LDA run on KLaCu2Sb2 [C2/m] finished: total spin moment per formula unit = 0.00 μB
r2SCAN run on ScIrO4 [P21/c] finished: total spin moment per formula unit = 0.00 μB
r2SCAN+rVV10 run on BaSbF5 [Pbcm] finished: total spin moment per formula unit = 0.00 μB
HSE06 run on beta-Fe2O3 finished: total spin moment per formula unit = 0.00 μB